compound	space group	functional	shear modulus [GPa]	Young's modulus [GPa]
Ba$_5$Zn$_3$O	P4/mmm	r2SCAN+rVV10	18	43